Calculated properties

According to r²SCAN, Sr2AgAu4Ga3 [P-4m2, No. 115] has a calculated bandgap energy of 0.00 eV.
According to r²SCAN, AgZn3F8 [Cm, No. 8] has a calculated bandgap energy of 0.68 eV.
At the r²SCAN level, Cd2Zn3S2Se3 [Imm2, No. 44] ((001)-plane biaxial strain: +1%) shows a calculated bandgap energy of 1.50 eV.
At the AM05 level, SrCaSb4 [P-1] (-0.5% biaxial strain in the (001) plane) shows a calculated bandgap energy of 0.00 eV.
At the HSE06 level, Ni3Pt [Cmmm, No. 65] shows a calculated bandgap energy of 0.00 eV.
At the HSE06 level, zirconium monotelluride [P-6m2, No. 187] (+0.75% strain applied along the [11-20] axis) shows a calculated bandgap energy of 0.00 eV.
At the r2SCAN+rVV10 level, Pd3P4S2 [P21/c, No. 14] shows a calculated bandgap energy of 0.93 eV.
According to r²SCAN, CuZn3Ga2 [P4/mmm, No. 123] has a calculated bandgap energy of 0.00 eV.
At the PBEsol+U level, cesium uranate [Cmmm, No. 65] (+1% strain applied along the [100] axis) shows a calculated bandgap energy of 2.85 eV.
According to HSE06, SrAu2S2 [I41/amd] has a calculated bandgap energy of 2.42 eV.
At the HSE06 level, Ni2Ga2Al(11-20) surface [P-3m1, No. 164] (t_film = 8.0 Å) shows a calculated bandgap energy of 0.00 eV.
According to HSE06, HgIn4Te2Se [P2/m] has a calculated bandgap energy of 0.00 eV.